r²SCAN+rVV10 run on C2H8AgN2O4Re (space group P-1, no. 2) finished: field gradient Vzz (Ag) = -27.8 ×10²¹ V/m², field gradient's asymmetry (Ag) = 0.22, field gradient Vzz (Re) = -3.65 ×10²¹ V/m², field gradient's asymmetry (Re) = 0.50, quadrupole coupling size (Re) = 171 MHz, highest NQR line (Re) = 49.1 MHz
r²SCAN+rVV10 run on C13H19F2NO5 (space group P-1, no. 2) finished: field gradient Vzz (N) = -5.27 ×10²¹ V/m², field gradient's asymmetry (N) = 0.55, quadrupole coupling size (N) = 2.61 MHz, highest NQR line (N) = 2.31 MHz
r²SCAN+rVV10 run on CsKTiS3 (space group C2/c) finished: field gradient Vzz (Cs) = -4.67 ×10²¹ V/m², field gradient's asymmetry (Cs) = 0.12, quadrupole coupling size (Cs) = 0.387 MHz, highest NQR line (Cs) = 0.083 MHz, field gradient Vzz (K) = 1.34 ×10²¹ V/m², field gradient's asymmetry (K) = 0.16
r²SCAN+rVV10 run on Rb4K2SbAs (space group P-6m2, no. 187) finished: field gradient Vzz (Sb) = 4.99 ×10²¹ V/m², field gradient's asymmetry (Sb) = 0.00, quadrupole coupling size (Sb) = 65.6 MHz, highest NQR line (Sb) = 19.7 MHz, field gradient Vzz (As) = 0.30 ×10²¹ V/m², field gradient's asymmetry (As) = 0.00
r²SCAN+U run on MnPt3O6 (space group Cmmm, no. 65) finished: field gradient Vzz (Mn) = 5.22 ×10²¹ V/m², field gradient's asymmetry (Mn) = 0.71, quadrupole coupling size (Mn) = 41.7 MHz, highest NQR line (Mn) = 11.6 MHz
r2SCAN run on FeNi3 (space group Cmmm, no. 65) finished: field gradient Vzz (Fe) = -3.65 ×10²¹ V/m², field gradient's asymmetry (Fe) = 0.37
r2SCAN run on LiRuF5 (space group C2/c, no. 15) finished: field gradient Vzz (Li) = 0.041 ×10²¹ V/m², field gradient's asymmetry (Li) = 0.81, quadrupole coupling size (Li) = 0.040 MHz, highest NQR line (Li) = 0.022 MHz, field gradient Vzz (Ru) = -16.1 ×10²¹ V/m², field gradient's asymmetry (Ru) = 0.79
r²SCAN+rVV10 run on Ba2Sr2BiSbO (space group I4mm, no. 107) finished: field gradient Vzz (O) = 2.41 ×10²¹ V/m², field gradient's asymmetry (O) = 0.00, quadrupole coupling size (O) = 1.49 MHz, highest NQR line (O) = 0.447 MHz
r²SCAN+U run on CrWF6 (space group R-3, no. 148) finished: field gradient Vzz (F) = 12.3 ×10²¹ V/m², field gradient's asymmetry (F) = 0.29
r2SCAN run on Ag2V2O7 (space group C2/m, no. 12) finished: field gradient Vzz (Ag) = 11.0 ×10²¹ V/m², field gradient's asymmetry (Ag) = 0.30, field gradient Vzz (V) = 4.11 ×10²¹ V/m², field gradient's asymmetry (V) = 0.63, quadrupole coupling size (V) = 5.16 MHz, highest NQR line (V) = 1.06 MHz
r2SCAN run on Ba2Ca2Zn (space group I4/mmm, no. 139) finished: field gradient Vzz (Zn) = 0.93 ×10²¹ V/m², field gradient's asymmetry (Zn) = 0.00, quadrupole coupling size (Zn) = 2.76 MHz, highest NQR line (Zn) = 0.827 MHz
r2SCAN run on VCrB4 (space group Immm, no. 71) finished: field gradient Vzz (V) = -0.28 ×10²¹ V/m², field gradient's asymmetry (V) = 0.41, quadrupole coupling size (V) = 0.355 MHz, highest NQR line (V) = 0.075 MHz, field gradient Vzz (Cr) = -2.31 ×10²¹ V/m², field gradient's asymmetry (Cr) = 0.38
r2SCAN run on Ba6Y2Ga4O15 (space group P2/c, no. 13) finished: field gradient Vzz (Y) = 5.93 ×10²¹ V/m², field gradient's asymmetry (Y) = 0.78
r2SCAN run on Sr8Ga2Al (space group C2/m, no. 12) finished: field gradient Vzz (Ga) = -3.95 ×10²¹ V/m², field gradient's asymmetry (Ga) = 0.72, quadrupole coupling size (Ga) = 16.3 MHz, highest NQR line (Ga) = 8.85 MHz
r2SCAN run on V4CAs2N (space group P-3m1) finished: field gradient Vzz (C) = 0.29 ×10²¹ V/m², field gradient's asymmetry (C) = 0.00, field gradient Vzz (As) = -11.3 ×10²¹ V/m², field gradient's asymmetry (As) = 0.00, quadrupole coupling size (As) = 85.3 MHz, highest NQR line (As) = 42.7 MHz
r2SCAN run on In3GaSn2 (space group Cmmm) finished: field gradient Vzz (Ga) = 1.54 ×10²¹ V/m², field gradient's asymmetry (Ga) = 0.50, quadrupole coupling size (Ga) = 6.36 MHz, highest NQR line (Ga) = 3.31 MHz, field gradient Vzz (Sn) = 5.78 ×10²¹ V/m², field gradient's asymmetry (Sn) = 0.87
r²SCAN+U run on Ba4ZrV3O12 (space group C2, no. 5) finished: field gradient Vzz (Zr) = -2.72 ×10²¹ V/m², field gradient's asymmetry (Zr) = 0.57, quadrupole coupling size (Zr) = 11.6 MHz, highest NQR line (Zr) = 3.29 MHz
r2SCAN run on Ba2CaWO6 (space group C2/m) finished: field gradient Vzz (Ba) = -2.07 ×10²¹ V/m², field gradient's asymmetry (Ba) = 0.65, quadrupole coupling size (Ba) = 11.8 MHz, highest NQR line (Ba) = 6.30 MHz, field gradient Vzz (Ca) = 0.24 ×10²¹ V/m², field gradient's asymmetry (Ca) = 0.92
r²SCAN+rVV10 run on HfTeS (space group P3m1, no. 156) finished: field gradient Vzz (Hf) = -1.83 ×10²¹ V/m², field gradient's asymmetry (Hf) = 0.00, quadrupole coupling size (Hf) = 149 MHz, highest NQR line (Hf) = 31.9 MHz, field gradient Vzz (Te) = -6.85 ×10²¹ V/m², field gradient's asymmetry (Te) = 0.00
r2SCAN run on Sc4GaSnN (space group Cmcm) finished: field gradient Vzz (Ga) = -1.79 ×10²¹ V/m², field gradient's asymmetry (Ga) = 0.00, quadrupole coupling size (Ga) = 7.40 MHz, highest NQR line (Ga) = 3.70 MHz, field gradient Vzz (Sn) = -4.56 ×10²¹ V/m², field gradient's asymmetry (Sn) = 0.17
r2SCAN run on BiAlTeO6 (space group P-31c, no. 163) finished: field gradient Vzz (Bi) = -11.2 ×10²¹ V/m², field gradient's asymmetry (Bi) = 0.00, quadrupole coupling size (Bi) = 114 MHz, highest NQR line (Bi) = 19.0 MHz, field gradient Vzz (Al) = 0.49 ×10²¹ V/m², field gradient's asymmetry (Al) = 0.00
r2SCAN run on RBBF (RbBe2(BO3)F2) (space group R-3c, no. 167) finished: field gradient Vzz (Rb) = 4.88 ×10²¹ V/m², field gradient's asymmetry (Rb) = 0.00, quadrupole coupling size (Rb) = 15.7 MHz, highest NQR line (Rb) = 7.87 MHz, field gradient Vzz (Be) = -0.164 ×10²¹ V/m², field gradient's asymmetry (Be) = 0.00
r2SCAN run on Sc2ZrPtO (space group P4/mmm, no. 123) finished: field gradient Vzz (Sc) = 1.43 ×10²¹ V/m², field gradient's asymmetry (Sc) = 0.49, quadrupole coupling size (Sc) = 7.60 MHz, highest NQR line (Sc) = 1.59 MHz, field gradient Vzz (Zr) = -0.16 ×10²¹ V/m², field gradient's asymmetry (Zr) = 0.00
r2SCAN run on Y2Ru2B2C (space group C2/m, no. 12) finished: field gradient Vzz (Y) = -4.26 ×10²¹ V/m², field gradient's asymmetry (Y) = 0.23, field gradient Vzz (Ru) = -2.54 ×10²¹ V/m², field gradient's asymmetry (Ru) = 0.33, quadrupole coupling size (Ru) = 28.2 MHz, highest NQR line (Ru) = 8.29 MHz
r²SCAN+U+rVV10 run on TlCoSbCl6 (space group P312, no. 149) finished: field gradient Vzz (Tl) = -4.60 ×10²¹ V/m², field gradient's asymmetry (Tl) = 0.00, field gradient Vzz (Co) = 8.43 ×10²¹ V/m², field gradient's asymmetry (Co) = 0.00, quadrupole coupling size (Co) = 85.6 MHz, highest NQR line (Co) = 18.3 MHz
r2SCAN run on LaGa3 (space group C2/m, no. 12) finished: field gradient Vzz (La) = 3.08 ×10²¹ V/m², field gradient's asymmetry (La) = 0.80, quadrupole coupling size (La) = 15.4 MHz, highest NQR line (La) = 3.06 MHz
r2SCAN run on LiIr5Be6 (space group Immm) finished: field gradient Vzz (Li) = -0.06 ×10²¹ V/m², field gradient's asymmetry (Li) = 0.85, quadrupole coupling size (Li) = 0.061 MHz, highest NQR line (Li) = 0.034 MHz
r²SCAN+rVV10 run on BaPtBi2 (space group Cmcm) finished: field gradient Vzz (Ba) = -0.45 ×10²¹ V/m², field gradient's asymmetry (Ba) = 0.93, quadrupole coupling size (Ba) = 2.55 MHz, highest NQR line (Ba) = 1.45 MHz
r²SCAN+U run on K2BaNpF8 (space group I-4m2, no. 119) finished: field gradient Vzz (Ba) = -4.54 ×10²¹ V/m², field gradient's asymmetry (Ba) = 0.00, quadrupole coupling size (Ba) = 25.9 MHz, highest NQR line (Ba) = 13.0 MHz, field gradient Vzz (F) = 4.35 ×10²¹ V/m², field gradient's asymmetry (F) = 0.05
r2SCAN run on Fe2Rh4Ir3 (space group C2/m, no. 12) finished: field gradient Vzz (Fe) = -0.32 ×10²¹ V/m²
r2SCAN run on La3Rh4Si4 (space group I-43m, no. 217) finished: field gradient Vzz (La) = -34.0 ×10²¹ V/m², field gradient's asymmetry (La) = 0.00, quadrupole coupling size (La) = 169 MHz, highest NQR line (La) = 36.2 MHz, field gradient Vzz (Rh) = -0.97 ×10²¹ V/m², field gradient's asymmetry (Rh) = 0.00
r²SCAN+U run on Ac2NpO5 (space group C2/c, no. 15) finished: field gradient Vzz (Ac) = 40.6 ×10²¹ V/m², field gradient's asymmetry (Ac) = 0.10